Calculations on Ca2Ni5Cu5 in Pmmm with r²SCAN yield an orbital-resolved DOS at EF for Ca 3d (eV⁻¹ per Ca atom) of 0.098, an orbital-resolved DOS at EF for Ni 3d (eV⁻¹ per Ni atom) of 0.73 and an orbital-resolved DOS at EF for Cu 3d (eV⁻¹ per Cu atom) of 0.10. Calculations on MnCoFe2 in P4/mmm ((1+1) SL) with r²SCAN yield a theoretical energy gap of 0.00 eV.